DFT results

* Ca<sub>3</sub>(BO<sub>3</sub>)As (space group #194), conduction electrons: r2SCAN+SOC maximum S²σ/τ at 300 K 17 ×10¹⁰ W/(m K² s), maximum S²σ/τ at 600 K 47 ×10¹⁰ W/(m K² s), maximum S²σ/τ at 900 K 66 ×10¹⁰ W/(m K² s)
* Ba<sub>2</sub>SrWO<sub>6</sub> (space group #12), holes: r2SCAN+SOC maximum S²σ/τ at 300 K 13 ×10¹⁰ W/(m K² s), maximum S²σ/τ at 600 K 20 ×10¹⁰ W/(m K² s), maximum S²σ/τ at 900 K 25 ×10¹⁰ W/(m K² s)
* BeCN<sub>2</sub> (space group #119), holes: r2SCAN+SOC maximum S²σ/τ at 300 K 19 ×10¹⁰ W/(m K² s), maximum S²σ/τ at 600 K 49 ×10¹⁰ W/(m K² s), maximum S²σ/τ at 900 K 82 ×10¹⁰ W/(m K² s)
* Rb<sub>2</sub>GeSi<sub>3</sub>O<sub>9</sub> (space group #176), conduction electrons: r2SCAN+SOC maximum S²σ/τ at 300 K 2.8 ×10¹⁰ W/(m K² s), maximum S²σ/τ at 600 K 7.5 ×10¹⁰ W/(m K² s), maximum S²σ/τ at 900 K 14 ×10¹⁰ W/(m K² s)
* HfTi<sub>2</sub>Pd<sub>4</sub>As<sub>4</sub> (space group #6), holes: HSE06+SOC maximum S²σ/τ at 300 K 2.7 ×10¹⁰ W/(m K² s), maximum S²σ/τ at 600 K 5.8 ×10¹⁰ W/(m K² s), maximum S²σ/τ at 900 K 8.3 ×10¹⁰ W/(m K² s)
* Se<sub>2</sub>S (space group #4), holes: r2SCAN+SOC peak relaxation-time-normalized power factor at 300 K with S at least 100 μV K⁻¹ in absolute value 4.8 ×10¹⁰ W/(m K² s)
* CsAgBr2 (space group Cmcm), electrons: HSE06+SOC maximum S²σ/τ at 300 K 2.3 ×10¹⁰ W/(m K² s), maximum S²σ/τ at 600 K 6.3 ×10¹⁰ W/(m K² s), maximum S²σ/τ at 900 K 11 ×10¹⁰ W/(m K² s)
* Cu<sub>3</sub>TaTeSe<sub>2</sub>S (space group #8), holes: r2SCAN+SOC peak relaxation-time-normalized power factor at 300 K with S at least 100 μV K⁻¹ in absolute value 3.7 ×10¹⁰ W/(m K² s)
* Na<sub>3</sub>H<sub>5</sub>Se<sub>4</sub>O<sub>16</sub> (space group #2), holes: r2SCAN+SOC (remark: The holes are so heavy that they may hop rather than move in bands, which the calculation assumes) maximum S²σ/τ at 300 K 4.3 ×10¹⁰ W/(m K² s)
* C<sub>2</sub>H<sub>3</sub>CuN<sub>4</sub> (space group #14), holes: r2SCAN+SOC maximum S²σ/τ at 300 K 14 ×10¹⁰ W/(m K² s), maximum S²σ/τ at 600 K 16 ×10¹⁰ W/(m K² s), maximum S²σ/τ at 900 K 15 ×10¹⁰ W/(m K² s)
* Ca<sub>6</sub>Ge<sub>2</sub>O (space group #225), conduction electrons: r2SCAN+SOC (remark: The undoped crystal's own electrons and holes change the coefficient by 10 μV/K or more up to 10¹⁸ per cm³ at 600 K and up to 10¹⁹ at 900 K, and the second set's often at heavier doping and lower temperature too. Those values hang on the gap, and on giving electrons and holes the same relaxation time. r2SCAN usually makes a gap too narrow. HSE06 gives these bands a gap of 0.79 eV) peak relaxation-time-normalized power factor at 600 K with S at least 100 μV K⁻¹ in absolute value 12 ×10¹⁰ W/(m K² s), peak relaxation-time-normalized power factor at 900 K with S at least 100 μV K⁻¹ in absolute value 28 ×10¹⁰ W/(m K² s)
* BaLaAgO<sub>3</sub> (space group #11), holes: r2SCAN+SOC maximum S²σ/τ at 300 K 18 ×10¹⁰ W/(m K² s), maximum S²σ/τ at 600 K 26 ×10¹⁰ W/(m K² s), maximum S²σ/τ at 900 K 28 ×10¹⁰ W/(m K² s)